DFT results

Formula & Space group & Method & Result \\
\hline
Ca3EuNi4Ge3 & Cmcm & PBE+U & volume of the conventional unit cell 880.4 Å³; number of atoms in the cell 44 \\
Mg4NiCu2 & R-3m & GGA-PBEsol & unit cell volume (hexagonal axes, 21 atoms) 344.4 Å³ \\
Li2AuSn & F-43m & PBE+D3(BJ) & unit-cell volume 263.5 Å³; number of atoms in the cell 16 \\
Mg4HgTe5 & R-3m & GGA-PBEsol & conventional cell volume (hexagonal axes) 786.4 Å³; number of atoms in the cell 30 \\
LiPS & #11 & rev-vdW-DF2 & unit-cell volume 111.2 Å³; number of formula units Z 2; volume per atom 18.54 Å³ \\
Ba2SrTiSn2O9 & P-3m1 & LDA+U & volume of the unit cell (15 atoms) 197.6 Å³; volume per atom 13.17 Å³ \\
Si & #96 & GFN1-xTB (tight binding) & unit cell volume 242.6 Å³; number of atoms in the cell 12 \\
ordered Cd$_{0.5}$Zn$_{0.5}$Se & #160 & GGA-PBE & unit-cell volume (hexagonal axes) 319.5 Å³; number of atoms in the cell 12; volume per atom 26.63 Å³ \\